Calculated properties

When Na4SeS (#123) is calculated with r2SCAN meta-GGA, the ΔH_mix relative to Na2Se (Fm-3m) and Na2S (Fm-3m) is 4.032 meV/atom.